First-principles data

Compound, Symmetry, Functional, Result
TlYS2, P63/mmc, r2SCAN, unit cell volume (Z = 2) 209.4 Å³
α-CsCl, Pm-3m, B3LYP, unit cell volume (Z = 1) 77.26 Å³; volume per atom 38.63 Å³
Ca2ThI6, P21/m, r2SCAN+rVV10, unit cell volume (Z = 2) 704.7 Å³; volume per atom 39.15 Å³
spinel Cr2CdS4, -, vdW-DF-cx, unit cell volume 1060 Å³; number of formula units Z 8
LiGeO2F, C2/m, r2SCAN+rVV10, unit cell volume (Z = 12) 561.6 Å³
B2 ZnSc, Pm-3m, PET-OMat-S (machine-learned potential), unit cell volume (2 atoms) 37.73 Å³
Nb9Hf, P4/mmm, PBEsol, unit cell volume (Z = 1) 178.5 Å³
ordered NiGe0.25Si0.75, Pm, PBE, unit cell volume (8 atoms) 100.8 Å³
VSF3, P21/c, r2SCAN+U, unit cell volume 295.6 Å³; number of formula units Z 4
InNb4B2S, P-6m2, r2SCAN, unit cell volume (Z = 1) 123.0 Å³
ordered In0.75Ga0.25As, Pmm2, HSE06, unit cell volume (8 atoms) 216.1 Å³
YUBi2, P4/mmm, PET-OMat-S (machine-learned potential), unit cell volume (4 atoms) 129.2 Å³; volume per atom 32.30 Å³